At the PET-OMat-S (machine-learned potential) level, TaTiCN (space group P3m1, #156) shows a volume of the conventional unit cell (Z = 1) of 43.89 Å³.
According to PET-OMAD-S (machine-learned potential), CuAg$_{2}$VS$_{3}$Se (space group Cm, #8) has a unit cell volume of 374.2 Å³ and a number of atoms in the cell of 16.
According to DFT (r2SCAN), Sc$_{3}$MnPd$_{2}$ (space group Pmmm, #47) has a volume of the conventional unit cell (12 atoms) of 218.2 Å³.
According to DFT (r2SCAN), Mg4RhNi (space group I422) has a cell volume of 211.0 Å³, a number of formula units Z of 2 and a volume per atom of 17.59 Å³.
At the DFT (r2SCAN) level, K$_{3}$Na$_{2}$LiP$_{18}$ (space group P1, #1) shows a conventional cell volume of 616.8 Å³ and a number of formula units Z of 1.
According to hybrid DFT (HSE06), PbZn$_{3}$S$_{4}$ (space group P$\bar{4}$3m, #215) has a volume of the conventional unit cell (8 atoms) of 187.4 Å³.
At the hybrid DFT (HSE06) level, CdBAsO5 (space group P3121) shows a cell volume V (24 atoms) of 270.3 Å³ and a volume per atom of 11.26 Å³.
According to DFT (r2SCAN), Mn3RhPd2 (space group C2/m) has a unit cell volume of 173.9 Å³ and a number of atoms in the cell of 12.